First-principles data

| Formula | Symmetry | Functional | Incompressibility [GPa] | lab value |
|---|---|---|---|---|
| Ga3PdDy2 | Cm, No. 8 | DFT (r2SCAN) | 93 | - |
| MnSiO3 | C2/c | r2SCAN+U | 93 | bulk modulus = 88 GPa (clinopyroxene HP-C2/c, high-pressure phase) |
| Pt2Bi3 | R-3c | r2SCAN+rVV10 | 90 | - |
| Cu3SiSe2S2 | C2, No. 5 | DFT (r2SCAN) | 82 | - |
| Ga4Se3S | P63mc | r2SCAN+rVV10 | 33 | - |
| NaCl-type thulium phosphide | - | DFT (r2SCAN) | 96 | - |
| TiNi2In5 | I4/mmm | DFT (r2SCAN) | 95 | - |
| ZrHfY2As4 | P2/m, No. 10 | DFT (r2SCAN) | 104 | - |
| Al4CuIr | I422, No. 97 | DFT (PBEsol) | 138 | - |
| MgGaAlSe4 | I-4 | r2SCAN+rVV10 | 41 | - |
| Mo3Ba2O10 | C2/m, No. 12 | r2SCAN+U | 104 | - |
| Al4CdMgO8 | F-43m, No. 216 | MACE-MPA-0 (machine-learned potential) | 175 | - |
| Na2Sb2STe2Se | P1, No. 1 | DFT (PBEsol) | 22 | - |
| Fe11YSi | C2/m, No. 12 | DFT (r2SCAN) | 133 | - |
| Sc6Se5S | C2/m, No. 12 | DFT (r2SCAN) | 84 | - |
| Pt2ZrLaGe2 | P-3m1, No. 164 | hybrid DFT (HSE06) | 128 | - |
| ZnCo2Sc2 | C2/c, No. 15 | DFT (r2SCAN) | 101 | - |
| Zn2V3N | P4_132, No. 213 | DFT (r2SCAN) | 210 | - |
| ScIrCoSn | F-43m | DFT (PBEsol) | 176 | - |
| CdTiN2 | R-3m | DFT (PBEsol) | 206 | - |
| PtSbAs | P213 | r2SCAN+rVV10 | 138 | - |
| TiW3Si8 | P4/mmm, No. 123 | PET-OMAD-S (machine-learned potential) | 190 | - |
| Ru3Mo3Nb2 | Cmmm, No. 65 | PET-OMat-S (machine-learned potential) | 238 | - |
| SnPtSb | P2/m, No. 10 | DFT (PBEsol) | 103 | - |
| La3Ba5Te8 | R-3m, No. 166 | r2SCAN+rVV10 | 42 | - |
| YCuIn5 | P4/mmm | DFT (r2SCAN) | 64 | - |
| Pt7Pd3 | C2/m, No. 12 | DFT (r2SCAN) | 240 | - |
| IrNiSr2Ge2 | Ibam, No. 72 | r2SCAN+rVV10 | 34 | - |
| ZnRhZr4 | P4/mmm, No. 123 | DFT (r2SCAN) | 121 | - |
| C11H14ClN3O2S | P-1 | r2SCAN+rVV10 | 13 | - |
| ScSbTe3 | R-3, No. 148 | r2SCAN+D4 | 49 | - |
| tungsten oxytetrabromide | I4, No. 79 | r2SCAN+rVV10 | 18 | - |